Q: What does anisotropic Eliashberg theory in PBEsol give for chromium aluminum carbide MAX phase?
A: The superconducting temperature by anisotropic Eliashberg theory is 0.0 K.